First-principles data

compound & symmetry & functional & ρ × λ parallel to the c axis [10⁻¹⁶ Ω m²] \\
\hline
Zr$_{4}$Ag & I4/mmm & r2SCAN & 24.16 \\
Ir$_{2}$ZnGe & P4/mmm & r2SCAN & 24.32 \\